Calculated properties

- RbSb2 (space group C2/m): r2SCAN+rVV10 volume of the unit cell 480.5 Å³, number of formula units Z 4
- tellurium-I: GGA-PBEsol unit-cell volume (3 atoms) 95.41 Å³
- BaN2S2Sr4 (space group C2/m): GGA-PBEsol unit cell volume 454.6 Å³, number of atoms in the cell 18
- bcc tungsten: r2SCAN meta-GGA unit cell volume 31.81 Å³, number of atoms in the cell 2
- HgMgS2 (space group Pna21): r2SCAN meta-GGA conventional cell volume (16 atoms) 388.2 Å³
- Fr2KScI6 (space group Fm-3m): PET-MAD-S 1.6 (machine-learned potential) cell volume V (Z = 4) 1933 Å³, volume per atom 48.31 Å³
- Ag3GaZn4 (space group P4/mmm): r2SCAN meta-GGA unit cell volume 125.4 Å³, number of atoms in the cell 8, volume per atom 15.68 Å³
- HfO8Zr3 (space group C222): GGA-PBEsol unit-cell volume (24 atoms) 338.5 Å³, volume per atom 14.11 Å³
- powellite (calcium molybdate): PET-OMATPES (a learned potential that was trained on r2SCAN), at its own relaxed structure and not DFT's cell volume (24 atoms) 311.5 Å³
- AuCaCuSr (space group Amm2): PET-OMAD-S (machine-learned potential) conventional cell volume 205.5 Å³, number of atoms in the cell 8
- Ge2SSe2Sn (space group P3m1): SOGGA11 cell volume 257.8 Å³, number of formula units Z 2
- GeTa2 (space group I4/mcm): r2SCAN meta-GGA unit cell volume (Z = 4) 200.8 Å³